First-principles data

Ti3Fe3N in Fd-3m
functional: r2SCAN
ħω_p: 1.61 eV
RMS Fermi velocity: 1.58 ×10⁵ m/s
ρλ: 35.3 ×10⁻¹⁶ Ω m²
spin polarization P of the electric current: 45 %

Tl(0001) on Pd2Si(0001) (Fe2P structure)
functional: r2SCAN+rVV10
reversible work per unit area to separate the interface into two free surfaces: 1.65 J/m2
work of adhesion (limited to the metal's work of cohesion): 0.94 J/m2
contact angle (CA): 0 degrees
film–substrate separation: 2.05 angstrom

Sr4SnO6 in R-3c, at 600 K
functional: r2SCAN
lattice thermal conductivity κ_L in the a direction: 1.7 W/(m·K)
LTC along the b-axis: 1.7 W/(m·K)
κ_L along c: 2.5 W/(m·K)

low-temperature Mn4Al11
functional: r2SCAN
mean energy for a set of vacant lattice sites: 0.99 eV

Sr6TiO8 in Fm-3m, Ho incorporated on the Sr sublattice
functional: HSE06
remark: further charges may be stable; 4f levels left out
(+1/0) charge transition level above the VBM: 3.93 eV
(+1/0) charge transition level below the CBM: 0.82 eV

SrCuGe in P-6m2
functional: r2SCAN
bandwidth of hyperbolic dispersion: 0.38 eV
mean interband ε″ (800–2500 nm): 13

ZrMoW4 in F-43m
functional: PBEsol
lowest ω_opt(Γ) (< 0 if imaginary): 105.6 cm⁻¹

crystalline Cr on amorphous HfO2 with 4.5 O/nm² between them
functional: r2SCAN
remark: a learned potential made the glass
vacuum work function of the electrode cleaved from the insulator: 5.199 eV
unrelaxed work of adhesion: 2.791 J/m2

Sr3Ni2O5 in Immm, at 600 K
functional: r2SCAN+U
median mean free path of heat-carrying phonons: 10 nm
median group velocity of heat-carrying phonons: 3.4 km/s
median relaxation time of heat-carrying phonons: 2.7 ps

WInO4 in P21/c
functional: PBEsol
Debye temperature (elastic): 444.9 K

Hf2CuSb3 in P-4m2
functional: r2SCAN
remark: metallic, and in good metals electrons carry most of the heat
K/μ: 2.02
longitudinal wave velocity: 4.10 km/s
v_t: 2.24 km/s
average sound speed v_avg: 2.50 km/s
Debye temperature (Θ_D): 267 K
minimum lattice thermal conductivity κ_min: 0.61 W/(m·K)

Sc3Ni2Si3 in Cmcm
functional: r2SCAN
average net Bader charge per Sc atom: 1.56 e
average net Bader charge per Ni atom: -0.95 e
average net Bader charge per Si atom: -0.93 e